Computed values

Sb2Se3 (Pnma) | PET-OMAD-S+D3(BJ) (machine-learned potential) | unit-cell volume (20 atoms): 491.6 Å³
indium gallium aluminum arsenide (InGa₅AlAs₇) (R3m, rhombohedral) | GFN1-xTB (tight binding) | unit-cell volume (hexagonal axes): 996.3 Å³ | number of formula units Z: 3 | volume per atom: 23.72 Å³
In₆AlP₃Sb₄ (R3m, rhombohedral) | PBE | unit-cell volume (hexagonal axes): 1308 Å³ | number of atoms in the cell: 42
BeGeN₂ (I4̄2d, tetragonal) | r2SCAN | unit-cell volume (Z = 4): 147.1 Å³